First-principles data

RbKReBr6 (P-31c, No. 163) / r²SCAN+rVV10 / principal component of the electric field gradient at the bromine site: 34.0 ×10²¹ V/m² / asymmetry parameter of the electric field gradient at Br: 0.15 / magnitude of e²qQ/h at the Br site: 254 MHz / highest NQR transition frequency for Br: 128 MHz
C12H13CdNO6S2 (P2_1, No. 4) / r²SCAN+rVV10 / rigidity modulus: 6.0 GPa / elastic modulus (E): 15.8 GPa / Poisson ratio (ν): 0.32 / density: 2.04 g/cm^3 / K: 14.3 GPa / AU: 2.6
alpha-La3Al11 / r2SCAN meta-GGA / C11: 137 GPa / C12: 45.3 GPa / C13: 46.4 GPa / C22: 125 GPa / C23: 46.6 GPa / C33: 125 GPa
Cs4NaHg3F12 (Im-3m, No. 229) / r2SCAN meta-GGA / density of states at the Fermi level with spin-orbit coupling: 0.29 per eV per atom
C4N2H12Cl (P2_1/c, No. 14) / HSE06 hybrid DFT / theoretical electronic band gap: 6.6 eV
1T-PdS2 (P-3m1) / r²SCAN+rVV10 / absorption cross section per unit volume of a small sphere in water from 400 to 700 nm: 12 μm²/μm³ / absorption cross section per unit volume of a small sphere in water from 700 to 1350 nm: 3.9 μm²/μm³
ditantalum silicide on AlGaN2(10-10) / r2SCAN meta-GGA / interfacial energy σ: 1.49 J m-2
polar orthorhombic ZrO2, zirconium-site calcium (Ca(Zr)), at the defect's most favorable μ limit / r²SCAN with HSE06 band edges (remark: further charges may be stable) / ΔHf (EF = E_VBM + Eg/2): 0.15 eV